Computed values

Q: What does DFT-LDA give for La₂Ge₂S (R-3m)?
A: The unit cell volume (hexagonal axes, 15 atoms) is 349.1 Å³.

Q: What does MACE-MPA-0 (machine-learned potential) give for CrAg₈ (I4/mmm)?
A: The unit cell volume (18 atoms) is 322.4 Å³.

Task: estimate the DFT (PBEsol) result for GaSiCN (P3m1).
Answer: unit cell volume (4 atoms) 43.07 Å³ and volume per atom 10.77 Å³

Task: estimate the DFT (PBE) result for ScSI (Pmmn).
Answer: unit-cell volume 201.4 Å³ and number of formula units Z 2

Q: What does DFT (PBEsol) give for ordered Hg₀.₅Zn₀.₅Se (P3m1)?
A: The volume of the unit cell is 101.9 Å³ and the number of atoms in the cell is 4.

Q: What does r2SCAN+SOC give for LuZn₂In (Fm-3m)?
A: The volume of the conventional unit cell (Z = 4) is 303.9 Å³ and the volume per atom is 19.00 Å³.

Task: estimate the SevenNet-0 (machine-learned potential) result for NaCd2 (Fd-3m).
Answer: conventional cell volume (24 atoms) 611.0 Å³

Task: estimate the r2SCAN meta-GGA result for ordered Ba₀.₅Ca₀.₅Sn (P2₁/m).
Answer: unit cell volume (8 atoms) 279.8 Å³

Task: estimate the DFT (PBEsol) result for Na2MoO2Se2 (C2/c).
Answer: volume of the conventional unit cell (28 atoms) 604.7 Å³

Q: What does DFT (PBE) give for Zn₂SnSiO₆ (R3)?
A: The cell volume (hexagonal axes) is 320.3 Å³ and the number of atoms in the cell is 30.

Q: What does revPBE give for PtGe (F-43m)?
A: The cell volume is 181.3 Å³ and the number of formula units Z is 4.

Task: estimate the r2SCAN meta-GGA result for SrMg₂(PO₄)₂ (P-3).
Answer: unit-cell volume (Z = 1) 186.0 Å³